Computed values

r²SCAN gives PdZn (C2/m) a volume of the unit cell of 112.9 Å³ and a number of formula units Z of 4.